Calculations on Pb on AlP(110) with r2SCAN with HSE06 band edges (remark: this method failed a lab check: a barrier's change between two contacts on one III–V crystal; this method failed a lab check: a barrier's change between two nitrides or other such compounds on Si or Ge) yield a Schottky barrier Φ_n of 0.983 eV and a Schottky barrier Φ_p of 1.27 eV.